Ca6Cr2N6H (space group R-3)
functional: r²SCAN
elastic constant (C15): -1.5 GPa

orthorhombic lithium orthotitanate (space group Cmcm, no. 63)
functional: r2SCAN shifted to the HSE06 gap
refractive index at 589 nm (along a): 1.83
refractive index at 589 nm (along b): 1.76
refractive index at 589 nm (along c): 1.80

MoSeS on MoTe2
functional: r2SCAN+rVV10 with HSE06 band edges
electron barrier from the lower sheet into the upper: -0.573 eV

tetragonal Ti₂Mn₂IrPtAl₂ (space group P4̄m2, no. 115)
functional: r²SCAN
electrons per atom (filled shells, Pt 5d): 8.9
band centre from the Fermi level (filled shells, Pt 5d): -4.63 eV
electrons per atom (filled shells, Al 3p): 2.6
band centre from the Fermi level (filled shells, Al 3p): -3.86 eV

C2H6TeI2 (space group C2/c)
functional: r2SCAN+rVV10
shear modulus: 3.6 GPa
Young's modulus: 9.5 GPa
Poisson ratio: 0.33
density: 3.42 g/cm³
hydrostatic bulk modulus: 8.8 GPa
universal anisotropy index: 6.1

monoclinic Hg₂As₃Br (space group C2/c, no. 15), bromine vacancy
functional: r2SCAN+rVV10 with HSE06 band edges
transition level above valence band (+1/0): 1.45 eV
transition level below conduction band (+1/0): 0.01 eV

monoclinic ordered CdS₀.₇₅Te₀.₂₅ (space group C2/m, no. 12)
functional: GGA-PBEsol
density of states within about 0.2 eV of the Fermi level: 0.123 states/eV per atom

MgRhSi (space group Pnma)
functional: r2SCAN+rVV10
bulk modulus: 141 GPa